According to HSE06, LiFeSe2 [Cm] has a volume of 23.4 Å³ per atom.

At the r2SCAN level, SrZnIn3 [No. 63] shows a mean Bader basin volume (Sr) of 21.4 Å³, a mean Bader basin volume (Zn) of 22.2 Å³ and a mean Bader basin volume (In) of 28.7 Å³.

At the r2SCAN level, Sr3YIn4 [No. 123] shows a volume of 31.5 Å³ per atom.

At the r2SCAN with spin–orbit coupling level, Sr3Ni2Rh7 [No. 166] shows an orbital moments (spins along c, Ni) of 0.051 μB.

According to Boltzmann equation in r2SCAN+U, PtVO4 [Cmmm] (temperature: 300) (remark: without scattering by spins) has a mean lattice thermal conductivity in r2SCAN+U at 300 K of 49.5 W/(m K), a lattice thermal conductivity in its worst direction at 300 K by the Boltzmann equation in r2SCAN+U of 33.84 W/(m K) and a ratio of the best direction's lattice thermal conductivity to the worst's at 300 K by the Boltzmann equation in r2SCAN+U of 2.32.

According to HSE06, BeVSi2O6 [No. 15] has a sizes of the largest moments within atomic spheres (V) of 2.26 μB.

At the r2SCAN level, Mn2Au3Al3 [P63/mcm] shows a mean Bader basin volume (Mn) of 11.6 Å³, a mean Bader basin volume (Au) of 29.8 Å³ and a mean Bader basin volume (Al) of 8.4 Å³.

According to r2SCAN, DyMg2Cu9 [No. 194] has a mean Bader basin volume (Dy) of 16.2 Å³, a mean Bader basin volume (Mg) of 6.3 Å³ and a mean Bader basin volume (Cu) of 15.7 Å³.

According to r2SCAN+rVV10, Ti7MoN8 [Fm-3m] has a bulk modulus of 311 GPa.

At the r2SCAN level, TlCuZrSeS2 [No. 63] shows an energy above hull of 15 meV/atom, a cohesive energy of 4.47 eV/atom, a density of 6.06 g/cm³ and a formation energy with spin-orbit coupling of -1.089 eV/atom.

According to r2SCAN, cesium aluminum molybdate (CsAlMo2O8) [No. 164] has a mean Bader charge (Cs) of 0.91 e, a mean Bader charge (Al) of 2.62 e, a mean Bader charge (Mo) of 2.75 e and a mean Bader charge (O) of -1.13 e.

At the r2SCAN+rVV10 level, Sr2PtSbN [P4/mmm] shows a unscreened plasma energy of free electrons of 4.78 eV, a least unscreened plasma energy over polarisations of 1.28 eV, a lowest plasmon of 7.50 eV, an interband onset of 0.47 eV and a sunlight absorbed by an opaque piece of 53 %.

At the r2SCAN level, Sc5Co2Zn [I4/mcm] shows a states at the Fermi level per eV per atom of its element (Sc 3d) of 0.67, a states at the Fermi level per eV per atom of its element (Co 3d) of 0.41 and a states at the Fermi level per eV per atom of its element (Zn 3d) of 0.008.

According to r2SCAN, Ca2GdSbO6 [Pc] has an energy above hull of 0.0 meV/atom, a cohesive energy of 5.68 eV/atom, a density of 5.74 g/cm³ and a formation energy with spin-orbit coupling of -2.902 eV/atom.

At the EAM (force field) level, AgAu2Cu2 [C2/m] (remark: doubtful: it relaxed to a cell whose proportions differ from the given one's by over 8%) shows a transverse speed of sound in a polycrystal of 1.552 km/s and an elastic Debye temperature of 211.5 K.

At the r2SCAN+rVV10 level, KTl2AuO2 [No. 58] shows an energy above hull of 96 meV/atom, a cohesive energy of 3.30 eV/atom, a density of 8.41 g/cm³ and a formation energy with spin-orbit coupling of -0.735 eV/atom.

At the r2SCAN level, Sr3SbO6 [No. 148] shows a nearest neighbours (Sb–O) of 2.00 Å and a nearest neighbours (Sr–O) of 2.45 Å.

According to r2SCAN+rVV10, BaSn2S5 [Pccn] has a bulk over shear modulus of 1.89, a longitudinal sound speed of 3.92 km/s, a transverse sound speed of 2.18 km/s, a mean sound speed of 2.43 km/s, a Debye temperature of 247 K and a minimum lattice thermal conductivity of 0.54 W/(m K).

According to r2SCAN, NaAlAsH [P63mc] (at 9 GPa) has a lowest optical phonon at the zone centre (negative if imaginary) of 87.24 cm⁻¹, a mean electronic relative permittivity of 6.060, a long-wavelength refractive index (mean over directions) of 2.462 and a birefringence (extraordinary less ordinary index) of -0.380.

At the r2SCAN+rVV10 level, a (100) slab of La6As3PS2 [No. 12] (top layer La2AsS, then La2AsP) shows an outer atoms move out from slab middle (La) of -0.10 Å, an outer atoms move out from slab middle (S) of -0.02 Å and an outer atoms move out from slab middle (As) of 0.06 Å.

According to r2SCAN, lithium metagermanate (Li2GeO3) [No. 36] has an energy above hull of 5 meV/atom, a cohesive energy of 4.72 eV/atom and a density of 3.53 g/cm³. When it is measured, the density is 3.53 g/cm³ (orthorhombic).

According to r2SCAN, ZnPdGaO4 [C2/m] (remark: may be too low, without LO-TO splitting) has a highest phonon frequency of 654 cm-1.

At the r2SCAN+rVV10 with HSE06 band edges level, Au (111) in contact with K2NiF4-type Sr2TiO4 (001) shows an electron barrier of 1.84 eV.

According to r2SCAN+rVV10, HgTcO4Cl [No. 12] has an electron density of states mass of 5.6 m_e, an effective density of conduction states at 300 K of 3.4e+20 per cm³, a distance to the next conduction band of 0.26 eV, a hole mass of 3.4 m_e, a hole density of states mass of 6.9 m_e and an effective density of valence states at 300 K of 4.6e+20 per cm³.

According to LDA, LiAl2 [No. 225] has a lowest optical phonon at the zone centre (negative if imaginary) of 210.9 cm⁻¹.

According to PBEsol, Ba3Y2S6 [I4/mmm] has a hole mass (harmonic mean over directions) of 0.666 m_e.

According to r2SCAN, Li2Ta3N5 [C2/m] has a mean Bader basin volume (Li) of 2.8 Å³, a mean Bader basin volume (Ta) of 10.1 Å³ and a mean Bader basin volume (N) of 12.7 Å³.

At the r2SCAN+U level, CuRuO3 [No. 204] shows a net moment of 0.30 μB per atom.

At the r2SCAN level, calcium hafnate (CaHfO3) [No. 148] (T = 300 K) shows a median free path (heat carriers) of 80 nm, a median speed (heat carriers) of 2.9 km/s and a median lifetime (heat carriers) of 22 ps.

According to r2SCAN+rVV10, MgTe [R3m] (at 300 K) has a frequency below which heat is carried in 100 nm grains (50%) of 54 cm-1 and a frequency below which heat is carried in 100 nm grains (90%) of 89 cm-1.

According to r2SCAN, Ba2BiNbO6 [R-3] has an electron density of states mass of 1.4 m_e, an effective density of conduction states at 300 K of 4.1e+19 per cm³, a distance to the next conduction band of 0.28 eV, a hole mass of 0.43 m_e, a hole density of states mass of 0.73 m_e and an effective density of valence states at 300 K of 1.6e+19 per cm³.

According to MACE-MPA-0 (machine-learned potential), MnRu2PtNi4 [No. 123] has a volume of 12.7 Å³ per atom.